First-principles data

orthorhombic Ni2AlGe3 in C222_1 by r²SCAN => unit-cell volume 343.7 Å³, number of atoms in the cell 24, volume per atom 14.32 Å³